BaFeRuS6 [P-6m2] | GGA-PBEsol | lowest ω_opt(Γ) (< 0 if imaginary) 23.64 1/cm
BCuHg2Se4 [I-4] | GGA-PBEsol | lowest ω_opt(Γ) (< 0 if imaginary) 26.82 1/cm
wolframite InTaO4 [P2/c], +2.25% shear strain between [100] and [010] | GGA-PBEsol | lowest ω_opt(Γ) (< 0 if imaginary) 104.9 1/cm | one-third of the trace of the high-frequency dielectric tensor 4.950 | polarization-averaged long-wavelength refractive index 2.225
ScMnNi4 [F-43m] | MACE-MPA-0 (machine-learned potential) | lowest ω_opt(Γ) (< 0 if imaginary) 105.1 1/cm
CoSiTa4 [I422], +1.6% [110] uniaxial strain | HSE | lowest ω_opt(Γ) (< 0 if imaginary) 83.95 1/cm
2H-Se2W [P63/mmc], +2.25% biaxial strain in (0001), no Poisson relaxation | r²SCAN+D3(BJ) | lowest ω_opt(Γ) (< 0 if imaginary) 20.25 1/cm
As2F2O6Ti [P-3m1] | rVV10 | lowest ω_opt(Γ) (< 0 if imaginary) -90.04 1/cm
CdS [P42/mnm] | r²SCAN | lowest ω_opt(Γ) (< 0 if imaginary) 16.90 1/cm | κph ∥ c at room temperature 7.338 W/(m·K) [lab value: CdS (wurtzite, P63mc): thermal conductivity 0.2 W/(cm K) (along c)]
Cu4InSc [F-43m] | HSE03 | lowest ω_opt(Γ) (< 0 if imaginary) 100.2 1/cm
BiSTeTl [R3m], cell parameters taken from KBiSTe | PET-OMAD-S (machine-learned potential) | lowest ω_opt(Γ) (< 0 if imaginary) 38.43 1/cm
Ba3Bi2O8 [R-3m] | r²SCAN | lowest ω_opt(Γ) (< 0 if imaginary) -82.98 1/cm | one-third of the trace of the high-frequency dielectric tensor 4.027 | polarization-averaged long-wavelength refractive index 2.007
AlFe [Imma], at 6 gigapascals | GGA-PBEsol | lowest ω_opt(Γ) (< 0 if imaginary) 132.7 1/cm
AlNiPSe [R3m] | GGA-PBEsol | lowest ω_opt(Γ) (< 0 if imaginary) 69.13 1/cm
Ta2TiSiC4 [P3m1] | PET-OMAD-S (machine-learned potential) | lowest ω_opt(Γ) (< 0 if imaginary) 63.70 1/cm
ordered ZnS0.75Te0.25 [R3m] | Stillinger-Weber (force field) | lowest ω_opt(Γ) (< 0 if imaginary) 55.26 1/cm
NaO6Pb2Sc [R3], biaxially strained by +1% in the (10-10) plane | r²SCAN | lowest ω_opt(Γ) (< 0 if imaginary) 121.9 1/cm | one-third of the trace of the high-frequency dielectric tensor 5.696 | polarization-averaged long-wavelength refractive index 2.386